crystal  symmetry  functional  result
SrBiFeTiO6  R3, no. 146  r²SCAN+U  conventional cell volume (hexagonal axes) 372.0 Å³; number of formula units Z 3
LaYSc2O6  Pmn21  DFT-PBE  conventional cell volume 260.6 Å³; number of atoms in the cell 20; volume per atom 13.03 Å³
Ti6Ga2O  Fm-3m, no. 225  DFT-PBEsol  conventional cell volume (Z = 4) 517.5 Å³; volume per atom 14.37 Å³
ordered Li0.5Na0.5Al0.5Ga0.5S2  I-4, no. 82  revTPSS  conventional cell volume (16 atoms) 346.5 Å³; volume per atom 21.66 Å³
YSc2Al  P4/mmm, no. 123  DFT-r2SCAN  conventional cell volume 94.92 Å³; number of formula units Z 1
ordered Zr0.5Ti0.5Ni3  Cmmm, no. 65  PET-OMat-S (machine-learned potential)  conventional cell volume 199.2 Å³; number of atoms in the cell 16
NaLi2ScP2  P-3m1, no. 164  mBEEF  conventional cell volume (Z = 1) 98.90 Å³
Ba2HFBr2  P-4m2, no. 115  r²SCAN+rVV10  conventional cell volume (6 atoms) 149.1 Å³